Formula  Space group  System  Method  Remark  Result
rhombohedral Rb2MgVBr6  R-3m  -  r2SCAN+U+rVV10  -  volume 29.9 Å³/atom
CaLa2HfO6  P21/c  -  r2SCAN  -  electronic permittivity 4.24; ionic permittivity 25.5; refractive index 2.06; birefringence 0.058; reflectance below the gap 0.120; electronic polarisability 18.0 Å³ per formula unit
cubic IrRhZnGa  F-43m  -  MACE-MPA-0 (machine-learned potential)  without LO-TO splitting  highest zone-center phonon 196 cm-1
monoclinic CuSn2Sb3  Cc  -  r2SCAN+rVV10  -  plasma frequency 1.04 eV; rms Fermi velocity 4.62 ×10⁵ m/s; resistivity times mean free path 222 ×10⁻¹⁶ Ω m²; lowest plasma frequency 0.75 eV; highest plasma frequency 1.30 eV; resistivity times mean free path along best axis 149 ×10⁻¹⁶ Ω m²
orthorhombic MgHf2O5  Cmcm  (0 0 1) surface, terminated by a half layer of MgO over O, from the bulk band edges  r2SCAN  -  surface ionization energy 6.31 eV
triclinic Cd2SnPbPAs3  P1  -  LDA  -  computed band gap 0.00 eV
monoclinic In4PbGe3Te4  Pm  +0.75% isotropic strain within the (001) plane  BEEF-vdW  -  energy relative to the unstrained cell 0.711 meV/atom; mean in-plane stress, positive in tension 0.469 GPa
rhombohedral YRhIr2Ga4  R-3m  -  r2SCAN  -  formation energy -0.68 eV/atom